compound  symmetry  theory  result
monoclinic ScBr2Cl  C2/m  r²SCAN+rVV10  magnetization M 0.0 μB/atom
triclinic CuMnPa2O8  P1  DFT-r2SCAN  electron density-of-states effective mass 10 m_0; effective conduction band density of states (300 K) 8.2e+20 cm^-3; energy of the next same-spin conduction band above the lowest conduction band 0.13 eV; m_h* 4.5 m_0; hole density-of-states effective mass 4.3 m_0; effective valence band density of states (300 K) 2.2e+20 cm^-3